Calculated properties

| crystal | symmetry | functional | result |
|---|---|---|---|
| Ir2NiTa | No. 119 | HSE06 hybrid DFT | unit cell volume 112.0 Å³; number of formula units Z 2 |
| Be2TeSe | No. 8 | DFT (PBE) | unit cell volume (24 atoms) 479.4 Å³ |
| Nb3Ti | No. 63 | r2SCAN meta-GGA | unit cell volume (16 atoms) 284.5 Å³ |
| SnGeO4 | No. 65 | RPBE | unit cell volume 141.0 Å³; number of formula units Z 2; volume per atom 11.75 Å³ |